Calculated properties

| Crystal | Symmetry | Method | Result |
|---|---|---|---|
| NiTiVS4 | No. 74 | r²SCAN | unit cell volume (Z = 4) 478.5 Å³ |
| CsLu7S11 | No. 64 | GGA-PBE | unit cell volume (152 atoms) 3914 Å³; volume per atom 25.75 Å³ |
| LaSbS3 | No. 62 | r²SCAN | unit cell volume 501.6 Å³; number of atoms in the cell 20 |
| Cu2CdSiS2Te2 | No. 5 | GGA-PBEsol | unit cell volume 361.6 Å³; number of formula units Z 2; volume per atom 22.60 Å³ |
| Eu2NF2 | No. 129 | r²SCAN | unit cell volume (Z = 2) 149.2 Å³ |
| SeBr2 | No. 43 | r2SCAN+rVV10 | unit cell volume (24 atoms) 749.3 Å³; volume per atom 31.22 Å³ |
| SrPbSe2 | No. 166 | r2SCAN+rVV10 | unit cell volume (hexagonal axes) 358.3 Å³; number of atoms in the cell 12; volume per atom 29.86 Å³ |
| Ti4Cu5Ag7 | No. 215 | GGA-PBEsol | unit cell volume (16 atoms) 237.6 Å³; volume per atom 14.85 Å³ |
| YAl2N3 | No. 36 | SevenNet-0+D3(BJ) (machine-learned potential) | unit cell volume (Z = 4) 296.4 Å³ |
| TeSeMoO9 | No. 38 | GGA-PBE | unit cell volume (24 atoms) 321.5 Å³; volume per atom 13.39 Å³ |
| InBNP | P3m1 | PBE+SOC | unit cell volume (4 atoms) 56.46 Å³; volume per atom 14.12 Å³ |
| BaCdPt2Al | No. 119 | r²SCAN | unit cell volume (10 atoms) 225.1 Å³ |
| HfRh2Al5 | No. 8 | PET-OMAD-S (machine-learned potential) | unit cell volume (16 atoms) 247.6 Å³ |
| LiScZn2O4 | P4/mmm | rigid-ion Morse (force field) | unit cell volume (8 atoms) 85.73 Å³; volume per atom 10.72 Å³ |
| LiNiAl2 | No. 225 | GGA-PBEsol | unit cell volume 198.6 Å³; number of formula units Z 4; volume per atom 12.41 Å³ |
| BNbS4 | No. 141 | GGA-PBEsol | unit cell volume 408.7 Å³; number of formula units Z 4 |
| ordered CuAl0.5In0.5Se2 | No. 82 | PET-OMAD-S (machine-learned potential) | unit cell volume (16 atoms) 362.5 Å³ |
| Mg7H12F2 | C2/m | HSE | unit cell volume (Z = 2) 439.7 Å³ |
| PuPt5 | No. 191 | r²SCAN | unit cell volume (6 atoms) 109.7 Å³ |
| full-Heusler ScNi2Sn | - | r²SCAN | unit cell volume (16 atoms) 239.5 Å³ |
| MgPdCuSi | No. 216 | GAM | unit cell volume (Z = 4) 218.3 Å³ |
| PdCuAsO | No. 129 | r2SCAN+SOC | unit cell volume 131.8 Å³; number of formula units Z 2 |
| Ra2NI | No. 164 | r2SCAN+rVV10 | unit cell volume (Z = 1) 133.2 Å³ |
| ordered Hg0.5Cd0.5S0.75Se0.25 | No. 123 | GGA-PBEsol | unit cell volume 166.1 Å³; number of atoms in the cell 8; volume per atom 20.76 Å³ |
| AuAgCl6 | P312 | DFT-LDA | unit cell volume (Z = 1) 171.8 Å³ |
| PoO2 | No. 225 | GGA-PBEsol | unit cell volume (Z = 4) 161.6 Å³ |
| KZnP | No. 187 | HSE | unit cell volume 74.41 Å³; number of atoms in the cell 3 |
| CsCl-type InRh | - | r²SCAN | unit cell volume (2 atoms) 33.05 Å³ |
| MgCd2Zn2Te5 | No. 119 | r2SCAN+SOC | unit cell volume 643.9 Å³; number of formula units Z 2 |
| Mg31Zn8RuO40 | No. 123 | r²SCAN | unit cell volume (Z = 1) 752.8 Å³ |
| Au4In4Te3Se5 | No. 1 | GGA-PBEsol | unit cell volume 476.6 Å³; number of formula units Z 1; volume per atom 29.79 Å³ |
| AlB2-type LuB2 | No. 191 | GGA-PBEsol | unit cell volume (Z = 1) 32.59 Å³; volume per atom 10.86 Å³ |